Computed values

At the hybrid DFT (HSE06) level, InGa$_2$NSb$_2$ (Cm) (remark: doubtful: it includes the strain energy of another functional's geometry) shows a heat of formation of 0.01 eV per atom.
According to r2SCAN+rVV10, GeNb$_2$O$_7$ (C2/c) has a heat of formation of -2.58 eV per atom.
At the DFT (r2SCAN) level, Ir21B6Sn2 (Fm-3m) shows a heat of formation of -0.08 eV per atom.
At the DFT (PBEsol) level, ScInTe2 (P-6m2) (2 + 2 superlattice) shows a heat of formation of -0.78 eV per atom.
According to DFT (r2SCAN), SrEu$_2$Ti$_2$O$_7$ (I4/mmm) has a heat of formation of -3.41 eV per atom.
According to SevenNet-0 (machine-learned potential), BeMgGe$_2$N$_4$ (Ama2) has a heat of formation of -0.54 eV per atom.
According to RPA@PBEsol, Nb$_2$CrMn (Fm-3m) (remark: doubtful: it includes the strain energy of another functional's geometry) has a heat of formation of -0.07 eV per atom.
At the r2SCAN+rVV10 level, C$_{12}$H$_{13}$N$_3$O$_4$S (P-1) shows a heat of formation of -0.17 eV per atom.
At the DFT (r2SCAN) level, FeNiRh4 (Pmmm) shows a heat of formation of 0.00 eV per atom.
At the r2SCANh level, Y$_6$IrO$_{12}$ (R-3) shows a heat of formation of -3.27 eV per atom.
According to DFT (r2SCAN), TiNb5Co4Ni2 (Imm2) has a heat of formation of -0.11 eV per atom.
At the DFT (r2SCAN) level, LaCu3As2 (P-3m1) shows a heat of formation of -0.62 eV per atom.